Computed values

DFT (r2SCAN) gives hexagonal CuLuS2 (space group P6_3mc) a unit cell volume of 155.5 Å³ and a number of atoms in the cell of 8.

HSE03 gives hexagonal gallium monophosphide a cell volume V of 81.86 Å³ and a number of atoms in the cell of 4.

DFT (r2SCAN) gives monoclinic CdLi4N2 (space group C2/m) a conventional cell volume (Z = 2) of 153.1 Å³.

DFT (r2SCAN) gives orthorhombic Rh3PbO6 (space group Cmmm) a unit cell volume (20 atoms) of 233.2 Å³.

DFT (PBE) predicts that hexagonal tantalum(III) nitride (space group P6_3/mmc) has a unit cell volume of 43.04 Å³ and a number of formula units Z of 2.

DFT (r2SCAN) gives Sc8FeBi2 (space group Immm) a volume of the conventional unit cell (22 atoms) of 493.2 Å³.

DFT (r2SCAN) predicts that monoclinic RbO6 (space group C2/c) has a unit cell volume of 434.8 Å³ and a number of atoms in the cell of 28.

DFT (r2SCAN) gives monoclinic Cs2AgC2O6 (space group C2/m) a cell volume V of 399.5 Å³, a number of formula units Z of 2 and a volume per atom of 18.16 Å³.

DFT (PBEsol) predicts that monoclinic metaboric acid (space group P2_1) has a unit cell volume (Z = 4) of 109.3 Å³ and a volume per atom of 6.830 Å³.

PET-OMat-S (machine-learned potential) gives cubic InFeRuTa (space group F-43m) a cell volume of 246.5 Å³ and a number of atoms in the cell of 16.

DFT (r2SCAN) predicts that tetragonal GaBa2O3Cl (space group P4/nmm) has a conventional cell volume of 248.5 Å³, a number of formula units Z of 2 and a volume per atom of 17.75 Å³.

PBE+U gives tetragonal Ga2Fe9Eu (space group I4_1/amd) a cell volume V (Z = 4) of 674.4 Å³.